First-principles data

- monoclinic hafnia (space group P2_1/c), complex of a substitutional lanthanum impurity at the hafnium site and fluorine at an interstitial site: hybrid DFT (HSE06) (remark: the host may rearrange around La_Hf–F_i(0); the host may rearrange around F_i(0); F_i can rearrange into a lower defect) association energy (neutral pair from neutral constituents, positive means attraction) 2.40 eV
- ordered Hf0.5Zr0.5O2 (space group Pc), complex of a substitutional magnesium impurity at the hafnium site and a substitutional titanium impurity at the hafnium site, an ordered alloy: PBE0 (remark: the host may rearrange around Mg_Hf(0)) association energy (Mg_Hf^{×} + Ti_Hf^{×} → (Mg_Hf–Ti_Hf)^{×}, positive means attraction) 0.38 eV
- baddeleyite (zirconium dioxide), complex of a substitutional hafnium impurity at the zirconium site and a substitutional niobium impurity at the zirconium site: DFT (r2SCAN) association energy (Hf_Zr^{×} + Nb_Zr^{•} → (Hf_Zr–Nb_Zr)^{•}, positive means attraction) 0.01 eV, association energy (Hf_Zr^{×} + Nb_Zr^{×} → (Hf_Zr–Nb_Zr)^{×}, positive means attraction) 0.00 eV, association energy (Hf_Zr^{×} + Nb_Zr′ → (Hf_Zr–Nb_Zr)′, positive means attraction) 0.01 eV